Calculated properties

r2SCAN with HSE06 band edges run on Al2CaO4 (space group P21/m, monoclinic), interstitial Ca (Ca_i) (remark: further charges may be stable) finished: unpaired electrons (charge +2) = 0.00, unpaired electrons (charge +1) = 1
r2SCAN with HSE06 band edges run on ZnAgPO4 (space group P21/c, monoclinic), interstitial Ag (Ag_i) finished: unpaired electrons (charge +1) = 0.00, unpaired electrons (charge 0) = 1, unpaired electrons (charge -1) = 0.00